Computed values

Rh3Co3Al2 (Pm) was studied in GGA-PBEsol, where its magnetic moment equals 0.69 μB per atom.